According to vdW-DF-cx, CINd in C2/m, monoclinic has a volume of 26.3 Å³ per atom.
According to DFT (PBEsol), CdHgSe₄Zn₂ in Cm, monoclinic has a volume of 25.4 Å³ per atom.
At the r²SCAN with HSE06 band edges level, a phosphorus-for-silicon substitution (PSi) in C₂N₄Si in Pn3̄m, cubic (remark: The perfect crystal gains by a distortion that a defect or a carrier set off in another calculation, so it is probably unstable at 0 K, and these numbers are for the undistorted form) shows a transition level above valence band (+1/-1) of 3.45 eV and a transition level below conduction band (+1/-1) of 2.11 eV.
At the r2SCAN meta-GGA level, IrLa₂Y in Pnma, orthorhombic shows an electrons per atom (filled shells, La 5d) of 2.3, a band centre from the Fermi level (filled shells, La 5d) of -1.67 eV, an electrons per atom (filled shells, La 4f) of 0.2, a band centre from the Fermi level (filled shells, La 4f) of -1.76 eV, an electrons per atom (filled shells, Y 4d) of 1.8 and a band centre from the Fermi level (filled shells, Y 4d) of -1.59 eV.
According to r²SCAN+rVV10, PtTaTe₃ in C2/m, monoclinic has a density of 9.24 g/cm³, an energy above competing phases of 46 meV/atom, a cohesive energy of 4.81 eV/atom and a states at Fermi level of 0.16 per eV per atom.
According to r2SCAN meta-GGA, Sc9In3O2 in P-3m1 has a formation energy of -1.25 eV per atom.
At the r2SCAN meta-GGA level, C on N's site next to Mg on B's site in BN in F-43m shows a transition level above valence band (0/-1) of 1.13 eV and a transition level above valence band (-1/-2) of 3.53 eV.
According to HISS, the AgCu₅Pt₄ (101) surface in P4/mmm, tetragonal (t_film = 5.4 Å) has a calculated band gap of 0.00 eV.
According to HSE06 hybrid DFT, Gd on Ag's site in Ag2In2TeSe3 in C2 (remark: further charges may be stable; 4f levels left out) has a transition level above valence band (+2/+1) of 0.88 eV, a transition level below conduction band (+2/+1) of 0.04 eV, a transition level above valence band (+1/0) of 0.92 eV and a transition level below conduction band (+1/0) of 0.01 eV.
According to r2SCAN meta-GGA, α-P₂Zn₃ in P4₂/nmc, tetragonal has a rms displacement along one axis at 0 K (Zn) of 0.054 Å and a rms displacement along one axis at 0 K (P) of 0.051 Å.
At the r²SCAN shifted to the HSE06 gap level, F₆In₂NaSc in R3m, rhombohedral shows a refractive index at long wavelengths of 1.80, an electronic permittivity of 3.23, a refractive index at 589 nm of 1.86, a birefringence at long wavelengths of 0.002, a birefringence at 589 nm of 0.004 and a Abbe number of 19.
According to r2SCAN meta-GGA, the (110) surface of NaO2Cl in C2/c (12.9 Å film) has a surface electron affinity of 2.10 eV.
At the r²SCAN shifted to the HSE06 gap level, pyrope (Al₂Mg₃O₁₂Si₃) shows an onset of direct absorption at 10 per μm of 8.13 eV, a direct absorption at 589 nm of 0.00 per μm and an efficiency of an ideal solar cell 0.5 μm thick by direct absorption of 0.0 %.
According to r²SCAN+rVV10, CaNpO₄ in C2/m, monoclinic has a bulk modulus of 143 GPa.
According to r²SCAN and r²SCAN+rVV10, defect chalcopyrite CdGa₂Te₄ has a highest polar longitudinal frequency of 225 cm-1.
At the r2SCAN meta-GGA level, AgInS₂ in R3̄m, rhombohedral shows a band edge's slope at 300 K (valence edge at a fixed lattice) of 0.18 meV/K, a band edge's zero point shift (valence edge at a fixed lattice) of 47 meV and a band edge's shift at 300 K (valence edge at a fixed lattice) of 81 meV.
According to r2SCAN meta-GGA, Al₅CaPt in P4/mmm, tetragonal has a mean Bader basin volume (Ca) of 12.5 Å³, a mean Bader basin volume (Pt) of 40.4 Å³ and a mean Bader basin volume (Al) of 15.1 Å³.
According to r2SCAN meta-GGA, BeS in R3m, rhombohedral has a volume of 15.1 Å³ per atom.
At the r2SCAN meta-GGA level, O₆PdPt₂Sr in Cmmm, orthorhombic (300 K) shows a cubic forces at classical thermal displacements percent of harmonic of 14, a four phonon percent of heat carrying phonons scattering of 8 and a tunnelling percent of conductivity of 0.00.
According to r²SCAN with HSE06 band edges, a potassium-for-carbon substitution (KC) in 4H-CSi (on the 2b lattice site, (x, y, z) = (1/3, 2/3, 0.44)) (remark: further charges may be stable) has a zero phonon line (hole capture at charge +1) of 1.57 eV, a relaxation energy (hole capture at charge +1) of 0.21 eV, a mean phonon energy (hole capture at charge +1) of 83 meV, a lower bound on the Huang Rhys factor (hole capture at charge +1) of 2.5, a classical barrier to nonradiative capture (hole capture at charge +1) of 2.21 eV and an emission peak if radiative (hole capture at charge +1) of 1.36 eV.
At the r2SCAN meta-GGA level, NaBrO₄·H₂O in C2/c, monoclinic shows a bulk over shear modulus of 2.05, a longitudinal sound speed of 3.29 km/s, a transverse sound speed of 1.79 km/s, a mean sound speed of 1.99 km/s, a Debye temperature of 253 K and a minimum lattice thermal conductivity of 0.69 W/(m K).
At the r²SCAN + spin-orbit coupling level, electrons in Cu2MgSnTe4 in I-42m (remark: The undoped crystal's own electrons and holes change the coefficient by 10 μV/K or more up to 10¹⁹ per cm³ at 600 K and up to 10²⁰ at 900 K, and the second set's often at heavier doping and lower temperature too. Those values hang on the gap, and on giving electrons and holes the same relaxation time. r2SCAN usually makes a gap too narrow. HSE06 gives these bands a gap of 0.75 eV) shows a Seebeck coefficient at 900 K (doping 1e+18 per cm³) of -38 μV/K, a Seebeck coefficient at 900 K (doping 1e+19 per cm³) of -115 μV/K, a Seebeck coefficient at 900 K (doping 1e+20 per cm³) of -196 μV/K and a Seebeck coefficient at 900 K (doping 1e+21 per cm³) of -89 μV/K.
According to PBEsol+DMFT, AlMn₄Zn₃ in Im3̄m, cubic has a largest lasting moment of a d shell in the paramagnet of 2.692 μB and a largest instantaneous moment of a d shell of 3.035 μB.
At the r²SCAN + spin-orbit coupling level, electrons in YAgSe2 in P212121 shows a Seebeck coefficient at 300 K (doping 1e+18 per cm³) of -573 μV/K, a Seebeck coefficient at 300 K (doping 1e+19 per cm³) of -376 μV/K, a Seebeck coefficient at 300 K (doping 1e+20 per cm³) of -186 μV/K and a Seebeck coefficient at 300 K (doping 1e+21 per cm³) of -50 μV/K.